We ran r2SCAN on orthorhombic Fe2IrPt5 in Pbam, #55 and found that its N_3d(E_F) of Fe in states/(eV·Fe atom) is 0.35, its N_5d(E_F) of Ir in states/(eV·Ir atom) is 0.90 and its N_5d(E_F) of Pt in states/(eV·Pt atom) is 0.61.

We ran r2SCAN on HfZn12 in I4/mmm and found that its N_5d(E_F) of Hf in states/(eV·Hf atom) is 1.02 and its N_3d(E_F) of Zn in states/(eV·Zn atom) is 0.007.

When hexagonal ScPt3Ga2 in P63/mmc, #194 is calculated with r2SCAN, the N_3d(E_F) of Sc in states/(eV·Sc atom) is 0.46, the N_5d(E_F) of Pt in states/(eV·Pt atom) is 0.19, the N_4s(E_F) of Ga in states/(eV·Ga atom) is 0.040 and the N_4p(E_F) of Ga in states/(eV·Ga atom) is 0.19.

We ran r2SCAN on orthorhombic ScCoSn in Pnma, #62 and found that its N_3d(E_F) of Sc in states/(eV·Sc atom) is 0.33, its N_3d(E_F) of Co in states/(eV·Co atom) is 0.40, its N_5s(E_F) of Sn in states/(eV·Sn atom) is 0.007 and its N_5p(E_F) of Sn in states/(eV·Sn atom) is 0.15.

When MoP in I41md is calculated with r2SCAN, the N_4d(E_F) of Mo in states/(eV·Mo atom) is 1.04 and the N_3p(E_F) of P in states/(eV·P atom) is 0.093.

We ran r2SCAN on LaFeSi2 in Cmcm and found that its N_5d(E_F) of La in states/(eV·La atom) is 0.33, its N_4f(E_F) of La in states/(eV·La atom) is 0.066, its N_3d(E_F) of Fe in states/(eV·Fe atom) is 0.73 and its N_3p(E_F) of Si in states/(eV·Si atom) is 0.13.

When rhombohedral Sm2Co5Ga2 in R-3m, #166 is calculated with r2SCAN, the N_5d(E_F) of Sm in states/(eV·Sm atom) is 0.36, the N_3d(E_F) of Co in states/(eV·Co atom) is 0.67, the N_4s(E_F) of Ga in states/(eV·Ga atom) is 0.030 and the N_4p(E_F) of Ga in states/(eV·Ga atom) is 0.19.

When La2Ir3AuSi4 in P-4m2 is calculated with r2SCAN, the N_5d(E_F) of La in states/(eV·La atom) is 0.60, the N_4f(E_F) of La in states/(eV·La atom) is 0.068, the N_5d(E_F) of Ir in states/(eV·Ir atom) is 0.49, the N_5d(E_F) of Au in states/(eV·Au atom) is 0.15 and the N_3p(E_F) of Si in states/(eV·Si atom) is 0.35.

We ran r2SCAN on hexagonal LaY2In6 in P6/mmm, #191 and found that its N_5d(E_F) of La in states/(eV·La atom) is 0.79, its N_4f(E_F) of La in states/(eV·La atom) is 0.12, its N_4d(E_F) of Y in states/(eV·Y atom) is 0.78, its N_5s(E_F) of In in states/(eV·In atom) is 0.073 and its N_5p(E_F) of In in states/(eV·In atom) is 0.25.

When tetragonal Mg3Zr12Ti in P4/mmm, #123 is calculated with r2SCAN, the N_4d(E_F) of Zr in states/(eV·Zr atom) is 1.11 and the N_3d(E_F) of Ti in states/(eV·Ti atom) is 0.93.

When orthorhombic SrPt2Sn4 in Pnma, #62 is calculated with r2SCAN, the N_4d(E_F) of Sr in states/(eV·Sr atom) is 0.24, the N_5d(E_F) of Pt in states/(eV·Pt atom) is 0.34, the N_5s(E_F) of Sn in states/(eV·Sn atom) is 0.17 and the N_5p(E_F) of Sn in states/(eV·Sn atom) is 0.34.

We ran r2SCAN on LuAl in Pbcm and found that its N_5d(E_F) of Lu in states/(eV·Lu atom) is 1.00, its N_4f(E_F) of Lu in states/(eV·Lu atom) is 0.003 and its N_3p(E_F) of Al in states/(eV·Al atom) is 0.28.

We ran r2SCAN on rhombohedral LaNb2Co9 in R-3m, #166 and found that its N_5d(E_F) of La in states/(eV·La atom) is 0.51, its N_4f(E_F) of La in states/(eV·La atom) is 0.13, its N_4d(E_F) of Nb in states/(eV·Nb atom) is 1.28 and its N_3d(E_F) of Co in states/(eV·Co atom) is 1.19.

We ran r2SCAN on Rh5In2As in Pbam and found that its N_4d(E_F) of Rh in states/(eV·Rh atom) is 1.07, its N_5s(E_F) of In in states/(eV·In atom) is 0.026, its N_5p(E_F) of In in states/(eV·In atom) is 0.077, its N_4s(E_F) of As in states/(eV·As atom) is 0.025 and its N_4p(E_F) of As in states/(eV·As atom) is 0.15.

We ran r2SCAN+rVV10 on TiV2S6 in C2/m and found that its N_3d(E_F) of Ti in states/(eV·Ti atom) is 0.19, its N_3d(E_F) of V in states/(eV·V atom) is 0.55 and its N_3p(E_F) of S in states/(eV·S atom) is 0.14.

When orthorhombic VB3 in Amm2, #38 is calculated with r2SCAN, the N_3d(E_F) of V in states/(eV·V atom) is 0.99 and the N_2p(E_F) of B in states/(eV·B atom) is 0.061.

When tetragonal La2Ni4BiAs3 in P-4m2, #115 is calculated with r2SCAN, the N_5d(E_F) of La in states/(eV·La atom) is 0.38, the N_4f(E_F) of La in states/(eV·La atom) is 0.079, the N_3d(E_F) of Ni in states/(eV·Ni atom) is 0.59, the N_6s(E_F) of Bi in states/(eV·Bi atom) is 0.024, the N_6p(E_F) of Bi in states/(eV·Bi atom) is 0.25 and the N_4s(E_F) of As in states/(eV·As atom) is 0.027.

When Hf3RuIr2 in Cmmm is calculated with r2SCAN, the N_5d(E_F) of Hf in states/(eV·Hf atom) is 0.47, the N_4d(E_F) of Ru in states/(eV·Ru atom) is 0.52 and the N_5d(E_F) of Ir in states/(eV·Ir atom) is 0.52.

When BaSrCuTe3 in Cmcm is calculated with r2SCAN+rVV10, the N_5d(E_F) of Ba in states/(eV·Ba atom) is 0.10, the N_4d(E_F) of Sr in states/(eV·Sr atom) is 0.13, the N_3d(E_F) of Cu in states/(eV·Cu atom) is 0.49, the N_5s(E_F) of Te in states/(eV·Te atom) is 0.007 and the N_5p(E_F) of Te in states/(eV·Te atom) is 0.75.

When tetragonal V4WMn5 in P4/mmm, #123 is calculated with r2SCAN, the N_3d(E_F) of V in states/(eV·V atom) is 0.44, the N_5d(E_F) of W in states/(eV·W atom) is 0.93 and the N_3d(E_F) of Mn in states/(eV·Mn atom) is 0.43.

We ran r2SCAN+U on monoclinic Mn5(PO4)2(P2O7)2 in P21/c, #14 and found that its N_3d(E_F) of Mn in states/(eV·Mn atom) is 0.38, its N_3p(E_F) of P in states/(eV·P atom) is 0.006 and its N_2p(E_F) of O in states/(eV·O atom) is 0.066.

We ran r2SCAN on V6CoPd in Pm-3 and found that its N_3d(E_F) of V in states/(eV·V atom) is 1.04, its N_3d(E_F) of Co in states/(eV·Co atom) is 0.65 and its N_4d(E_F) of Pd in states/(eV·Pd atom) is 0.39.

When tetragonal Ca2PdGa7 in P-4m2, #115 is calculated with r2SCAN, the N_3d(E_F) of Ca in states/(eV·Ca atom) is 0.23, the N_4d(E_F) of Pd in states/(eV·Pd atom) is 0.23, the N_4s(E_F) of Ga in states/(eV·Ga atom) is 0.050 and the N_4p(E_F) of Ga in states/(eV·Ga atom) is 0.25.

We ran r2SCAN on V6MoRu in Amm2 and found that its N_3d(E_F) of V in states/(eV·V atom) is 1.08, its N_4d(E_F) of Mo in states/(eV·Mo atom) is 0.46 and its N_4d(E_F) of Ru in states/(eV·Ru atom) is 0.30.

When C15 GdNi2 is calculated with r2SCAN, the N_5d(E_F) of Gd in states/(eV·Gd atom) is 0.30, the N_4f(E_F) of Gd in states/(eV·Gd atom) is 0.021 and the N_3d(E_F) of Ni in states/(eV·Ni atom) is 0.28.

We ran r2SCAN on orthorhombic Ir5AuZn6 in Immm, #71 and found that its N_5d(E_F) of Ir in states/(eV·Ir atom) is 0.55, its N_5d(E_F) of Au in states/(eV·Au atom) is 0.11 and its N_3d(E_F) of Zn in states/(eV·Zn atom) is 0.020.

When tetragonal YScPd6 in P4/mmm, #123 is calculated with r2SCAN, the N_4d(E_F) of Y in states/(eV·Y atom) is 0.37, the N_3d(E_F) of Sc in states/(eV·Sc atom) is 0.33 and the N_4d(E_F) of Pd in states/(eV·Pd atom) is 0.35.

When rhombohedral Ba2Ag12Al5 in R-3m, #166 is calculated with r2SCAN, the N_5d(E_F) of Ba in states/(eV·Ba atom) is 0.87, the N_4d(E_F) of Ag in states/(eV·Ag atom) is 0.053 and the N_3p(E_F) of Al in states/(eV·Al atom) is 0.39.

When tetragonal CaIrCuGe2 in I-4m2, #119 is calculated with r2SCAN, the N_3d(E_F) of Ca in states/(eV·Ca atom) is 0.31, the N_5d(E_F) of Ir in states/(eV·Ir atom) is 0.60, the N_3d(E_F) of Cu in states/(eV·Cu atom) is 0.15, the N_4s(E_F) of Ge in states/(eV·Ge atom) is 0.043 and the N_4p(E_F) of Ge in states/(eV·Ge atom) is 0.34.

When tetragonal La2Cu3AgGe4 in P-4m2, #115 is calculated with r2SCAN, the N_5d(E_F) of La in states/(eV·La atom) is 0.40, the N_4f(E_F) of La in states/(eV·La atom) is 0.087, the N_3d(E_F) of Cu in states/(eV·Cu atom) is 0.13, the N_4d(E_F) of Ag in states/(eV·Ag atom) is 0.096, the N_4s(E_F) of Ge in states/(eV·Ge atom) is 0.031 and the N_4p(E_F) of Ge in states/(eV·Ge atom) is 0.36.

We ran r2SCAN on orthorhombic ZrCu6Ga6 in Immm, #71 and found that its N_4d(E_F) of Zr in states/(eV·Zr atom) is 0.78, its N_3d(E_F) of Cu in states/(eV·Cu atom) is 0.069, its N_4s(E_F) of Ga in states/(eV·Ga atom) is 0.033 and its N_4p(E_F) of Ga in states/(eV·Ga atom) is 0.20.

When CuAl2-type iron digermanide is calculated with r2SCAN, the N_3d(E_F) of Fe in states/(eV·Fe atom) is 0.23, the N_4s(E_F) of Ge in states/(eV·Ge atom) is 0.032 and the N_4p(E_F) of Ge in states/(eV·Ge atom) is 0.069.